First-principles data

crystal; space group; system; functional; remark; result
Fe3Sn4; C2/m, no. 12; at 1.5 GPa; PBEsol+DMFT; -; Sommerfeld coefficient 93.87 mJ/(mol K²)
BaSrZnS3; Pnma, no. 62; -; r2SCAN+rVV10; -; "isochoric molar heat capacity at 50 K 45.0 J/(mol K); isochoric molar heat capacity at 100 K 94.8 J/(mol K); isochoric molar heat capacity at 200 K 130.2 J/(mol K); isochoric molar heat capacity at 298 K 140.4 J/(mol K); isochoric molar heat capacity at 600 K 147.0 J/(mol K); isochoric molar heat capacity at 1000 K 148.8 J/(mol K)"
Y3Zn2In4; C2/m; -; r²SCAN; -; "energy above the hull (EAH) 42 meV per atom; atomization energy per atom 3.32 eV atom⁻¹; total DOS at the Fermi energy 0.48 per eV per atom; bare electronic specific heat coefficient γ 10.08 mJ/(mol K²); density ρ 6.75 g/cm^3"
BaLa2Ni4Ga2; C2/m, no. 12; -; r²SCAN; -; "energy above the hull (EAH) 68 meV per atom; atomization energy per atom 4.19 eV atom⁻¹; total DOS at the Fermi energy 0.69 per eV per atom; bare electronic specific heat coefficient γ 14.58 mJ/(mol K²); density ρ 7.11 g/cm^3"
AcCm3N4; Amm2; -; r²SCAN; -; "energy above the hull (EAH) 52 meV per atom; atomization energy per atom 5.70 eV atom⁻¹; total DOS at the Fermi energy 0.02 per eV per atom; bare electronic specific heat coefficient γ 0.06 ×10⁻⁴ k_B/K per atom; density ρ 12.23 g/cm^3; total magnetic moment 21 μB per formula unit"
V12PtGa3; Pmmm; -; r²SCAN; -; "energy above the hull (EAH) 16 meV per atom; atomization energy per atom 4.71 eV atom⁻¹; total DOS at the Fermi energy 1.02 per eV per atom; bare electronic specific heat coefficient γ 38.6 mJ/(mol K²); density ρ 7.72 g/cm^3; SOC-corrected formation energy -0.320 eV atom⁻¹"
Hf3Zr2Pt2; C2/m; -; r²SCAN; -; "energy above the hull (EAH) 52 meV per atom; atomization energy per atom 6.65 eV atom⁻¹; total DOS at the Fermi energy 0.78 per eV per atom; bare electronic specific heat coefficient γ 12.81 mJ/(mol K²); density ρ 12.51 g/cm^3; SOC-corrected formation energy -0.682 eV atom⁻¹"
BaZn(SO4)2; P-3, no. 147; -; r²SCAN; -; "isochoric molar heat capacity at 50 K 48 J/(mol K); isochoric molar heat capacity at 100 K 104 J/(mol K); isochoric molar heat capacity at 200 K 162 J/(mol K); isochoric molar heat capacity at 298 K 199 J/(mol K); isochoric molar heat capacity at 600 K 258 J/(mol K); isochoric molar heat capacity at 1000 K 282 J/(mol K)"
V5Co; Cmmm; -; r²SCAN; -; "energy above the hull (EAH) 30 meV per atom; atomization energy per atom 4.76 eV atom⁻¹; total DOS at the Fermi energy 0.94 per eV per atom; bare electronic specific heat coefficient γ 13.26 mJ/(mol K²); density ρ 6.84 g/cm^3"
Pd5BiTe; P4/mmm; -; r²SCAN; -; "energy above the hull (EAH) 41 meV per atom; atomization energy per atom 3.82 eV atom⁻¹; total DOS at the Fermi energy 0.64 per eV per atom; bare electronic specific heat coefficient γ 10.57 mJ/(mol K²); density ρ 11.18 g/cm^3; SOC-corrected formation energy -0.206 eV atom⁻¹"
NiSe (nickel(II) selenide); P42/mnm, no. 136; (100) slab, 9.6 Å film; PBEsol+DMFT; -; Sommerfeld coefficient 7.104 mJ/(mol K²)
Zn2Sn3O8; P63mc, no. 186; -; r²SCAN; -; "entropy of lattice vibrations at 50 K 17 J/(mol K); entropy of lattice vibrations at 100 K 62 J/(mol K); entropy of lattice vibrations at 200 K 162 J/(mol K); entropy of lattice vibrations at 298 K 252 J/(mol K); entropy of lattice vibrations at 600 K 447 J/(mol K); entropy of lattice vibrations at 1000 K 606 J/(mol K)"
NbV8W3; P3m1; -; r²SCAN; -; "energy above the hull (EAH) 25 meV per atom; atomization energy per atom 5.69 eV atom⁻¹; total DOS at the Fermi energy 0.54 per eV per atom; bare electronic specific heat coefficient γ 15.4 mJ/(mol K²); density ρ 10.16 g/cm^3; SOC-corrected formation energy -0.037 eV atom⁻¹"
Cu2AuZn3; Cmmm, no. 65; -; r²SCAN; -; "energy above the hull (EAH) 12 meV per atom; atomization energy per atom 2.74 eV atom⁻¹; total DOS at the Fermi energy 0.25 per eV per atom; bare electronic specific heat coefficient γ 3.60 mJ/(mol K²); density ρ 10.6 g/cm^3; SOC-corrected formation energy -0.146 eV atom⁻¹"
Mn3GaVSe8; R3m, no. 160; -; r²SCAN; -; "entropy of lattice vibrations at 50 K 61 J/(mol K); entropy of lattice vibrations at 100 K 177 J/(mol K); entropy of lattice vibrations at 200 K 358 J/(mol K); entropy of lattice vibrations at 298 K 477 J/(mol K); entropy of lattice vibrations at 600 K 698 J/(mol K); entropy of lattice vibrations at 1000 K 862 J/(mol K)"
CuPt-ordered GaAlAs2; -; -; r²SCAN; -; "entropy of lattice vibrations at 50 K 11.2 J/(mol K); entropy of lattice vibrations at 100 K 36.8 J/(mol K); entropy of lattice vibrations at 200 K 83.2 J/(mol K); entropy of lattice vibrations at 298 K 117.6 J/(mol K); entropy of lattice vibrations at 600 K 183.6 J/(mol K); entropy of lattice vibrations at 1000 K 233.6 J/(mol K)"
YScAl; I4mm, no. 107; -; r²SCAN; -; "energy above the hull (EAH) 84 meV per atom; atomization energy per atom 4.18 eV atom⁻¹; total DOS at the Fermi energy 0.77 per eV per atom; bare electronic specific heat coefficient γ 5.49 mJ/(mol K²); density ρ 3.70 g/cm^3"
ScTiSnN; P-6m2, no. 187; -; PBEsol+DMFT; -; Sommerfeld coefficient 5.352 mJ/(mol K²)
Sc4HfAu5; P4/mmm, no. 123; -; r²SCAN; -; "energy above the hull (EAH) 36 meV per atom; atomization energy per atom 4.73 eV atom⁻¹; total DOS at the Fermi energy 0.64 per eV per atom; bare electronic specific heat coefficient γ 15.2 mJ/(mol K²); density ρ 11.51 g/cm^3; SOC-corrected formation energy -0.802 eV atom⁻¹"
Cs3CrSe4; Aem2, no. 39; -; r2SCAN+rVV10; -; "energy above the hull (EAH) 96 meV per atom; atomization energy per atom 3.15 eV atom⁻¹; total DOS at the Fermi energy 0.61 per eV per atom; bare electronic specific heat coefficient γ 11.60 mJ/(mol K²); density ρ 4.25 g/cm^3"
Mg3Y3RhPd2; P-62m, no. 189; (10-10) slab, 6.3 Å film; PBEsol+DMFT; -; Sommerfeld coefficient 7.101 mJ/(mol K²)
La2CoGaSb; P4/mmm; -; r2SCAN+rVV10; -; "energy above the hull (EAH) 148 meV per atom; atomization energy per atom 4.59 eV atom⁻¹; total DOS at the Fermi energy 0.42 per eV per atom; bare electronic specific heat coefficient γ 4.90 mJ/(mol K²); density ρ 6.96 g/cm^3; SOC-corrected formation energy -0.735 eV atom⁻¹"
La2Ir4AsP3; P-4m2, no. 115; -; r²SCAN; -; "energy above the hull (EAH) 62 meV per atom; atomization energy per atom 5.98 eV atom⁻¹; total DOS at the Fermi energy 0.41 per eV per atom; bare electronic specific heat coefficient γ 9.7 mJ/(mol K²); density ρ 11.6 g/cm^3; SOC-corrected formation energy -1.030 eV atom⁻¹"
GaGe2Bi; I-42d, no. 122; -; r2SCAN+rVV10; -; "energy above the hull (EAH) 108 meV per atom; atomization energy per atom 3.32 eV atom⁻¹; total DOS at the Fermi energy 0.07 per eV per atom; bare electronic specific heat coefficient γ 0.68 mJ/(mol K²); density ρ 6.49 g/cm^3; SOC-corrected formation energy 0.130 eV atom⁻¹"
WZnAl2; I4/mmm, no. 139; -; r²SCAN; -; "energy above the hull (EAH) 0.0 meV per atom; atomization energy per atom 4.31 eV atom⁻¹; total DOS at the Fermi energy 0.07 per eV per atom; bare electronic specific heat coefficient γ 0.60 mJ/(mol K²); density ρ 8.63 g/cm^3; SOC-corrected formation energy -0.140 eV atom⁻¹"
Ba3RuO5; Pnnm; -; PET-OMat, harmonic, at constant volume, on a structure that the potential relaxed and DFT didn't; -; harmonic phonon heat capacity at 298 K calculated with a machine-learned potential 198.0 J/(mol K)
NASICON sodium titanium phosphate (NaTi2(PO4)3); -; -; r²SCAN; -; "entropy of lattice vibrations at 50 K 18 J/(mol K); entropy of lattice vibrations at 100 K 72 J/(mol K); entropy of lattice vibrations at 200 K 191 J/(mol K); entropy of lattice vibrations at 298 K 295 J/(mol K); entropy of lattice vibrations at 600 K 536 J/(mol K); entropy of lattice vibrations at 1000 K 743 J/(mol K)"
post-perovskite calcium ruthenium trioxide (CaRuO3); -; -; r²SCAN; doubtful: a missing or small moment may come from starting with too little spin, or none; "constant-pressure heat capacity at room temperature 101.70 J/(mol K); S_298.15 93.70 J/(mol K)"
Re3NiSi4; R3, no. 146; -; a learned potential, harmonic, at constant volume, without any electrons' part, on a structure that the potential relaxed and DFT didn't; -; harmonic phonon heat capacity at 298 K calculated with a machine-learned potential 174.4 J/(mol K)
Ni2In3 with Fe on 1 of 8 Ni sites and Ga on 4 of 12 In sites; -; -; r²SCAN; -; "ΔV/V on formation from the elements -12.27 %; formation energy relative to the pure elements -0.2223 eV/atom; E_hull (compound itself excluded from the hull) 0.0472 eV/atom"
ZrAgAu; Imm2, no. 44; -; r²SCAN; -; "energy above the hull (EAH) 40 meV per atom; atomization energy per atom 4.35 eV atom⁻¹; total DOS at the Fermi energy 0.50 per eV per atom; bare electronic specific heat coefficient γ 3.54 mJ/(mol K²); density ρ 11.74 g/cm^3; SOC-corrected formation energy -0.378 eV atom⁻¹"
LuTi2InC; P4/mmm, no. 123; -; PBEsol+DMFT; -; Sommerfeld coefficient 10.930 mJ/(mol K²)